{"formula": "3C-SiC", "xc": "PET-MAD-S 1.6 (machine-learned potential)", "energy relative to wurtzite [meV per atom]": -12.76}